tetragonal Ir3Cu [P4/mmm]
functional: r²SCAN
volume of the unit cell (Z = 1): 54.40 Å³
volume per atom: 13.60 Å³

monoclinic K3PaTi2Te6 [C2/m]
functional: r2SCAN+rVV10
volume of the conventional unit cell: 769.0 Å³
number of atoms in the cell: 24